Crystal & Symmetry & Case & Functional & Remark & Result \\
\hline
ZnO & - & F_O & HSE06 hybrid DFT & further charges may be stable & (0/+1) CTL below the CBM 0.03 eV \\
YAl7N8 & Cm & interstitial N & r²SCAN with HSE06 band edges & - & (+2/+3) CTL below the CBM 4.48 eV; (−1/0) CTL above the VBM 2.46 eV; (−1/0) CTL below the CBM 2.06 eV; (−3/−1) CTL above the VBM 4.38 eV; (−3/−1) CTL below the CBM 0.15 eV \\
triclinic Al11O15N & P1, #1 & Al_N & r²SCAN with HSE06 band edges & - & (+3/+4) CTL below the CBM 1.73 eV; (+1/+3) CTL above the VBM 4.92 eV; (+1/+3) CTL below the CBM 1.03 eV; (0/+1) CTL above the VBM 5.15 eV; (0/+1) CTL below the CBM 0.80 eV \\
TlI-type SSn & - & erbium dopant on a tin site & r²SCAN+rVV10 with HSE06 band edges & By its imaginary polar vibration the perfect crystal would distort at 0 K, and these numbers are for the undistorted form; 4f levels left out & (0/+1) CTL below the CBM 0.00 eV \\
tetragonal SiS2 & - & Si_S & r²SCAN with HSE06 band edges & further charges may be stable & (+1/+2) CTL below the CBM 3.22 eV; (0/+1) CTL above the VBM 1.55 eV; (0/+1) CTL below the CBM 2.66 eV; (−1/0) CTL above the VBM 2.60 eV; (−1/0) CTL below the CBM 1.61 eV \\
tetragonal Cu6NbVTe8 & P-42m, #111 & Gd_Cu, Wyckoff site 2g, x = 0, y = 0, z = 0.25 & r²SCAN+rVV10 with HSE06 band edges & further charges may be stable; 4f levels left out & (+1/+2) CTL below the CBM 1.22 eV \\
monoclinic Sr2ScSbO6 & - & V_Sc & HSE06 hybrid DFT & - & (+1/+3) CTL below the CBM 4.74 eV \\
trigonal Sr3Al3Ge2SbO14 & P321, #150 & V_Sr & DD-RSH-CAM & further charges may be stable & (−1/0) CTL below the CBM 5.03 eV; (−2/−1) CTL above the VBM 3.00 eV; (−2/−1) CTL below the CBM 4.59 eV \\